| Crystal | Symmetry | Method | Result |
|---|---|---|---|
| AuMgSr2 | R3m | r2SCAN | unit cell volume (hexagonal axes) 449.8 Å³; number of atoms in the cell 12 |
| Cu2S | R-3m | PBE+D3 | unit cell volume (hexagonal axes) 344.3 Å³; number of formula units Z 6 |
| Ag6Y2Ca | P6/mmm | r2SCAN | unit cell volume 200.2 Å³; number of formula units Z 1 |
| Mo6In5Fe4NaO32 | P1 | r2SCAN+U | unit cell volume 555.8 Å³; number of formula units Z 1; volume per atom 11.58 Å³ |
| LiCu3 | Pm-3m | r2SCAN | unit cell volume 46.40 Å³; number of formula units Z 1; volume per atom 11.60 Å³ |
| cubic perovskite FeBaO3 | - | LAK | unit cell volume (Z = 1) 63.38 Å³; volume per atom 12.68 Å³ |
| ordered PbS0.75Se0.25 | P4/mmm | PET-OMat-S (machine-learned potential) | unit cell volume 222.8 Å³; number of atoms in the cell 8; volume per atom 27.85 Å³ |
| Mn2SbNbO6 | Cmcm | PBE+U | unit cell volume (40 atoms) 639.6 Å³ |